With r2SCAN meta-GGA, we obtain for SnTe (space group P63/mmc) a volume of the unit cell (4 atoms) of 131.5 Å³.

Calculations on Al3AsP2 (space group Cc) with GFN1-xTB (tight binding) yield a volume of the unit cell (24 atoms) of 514.1 Å³.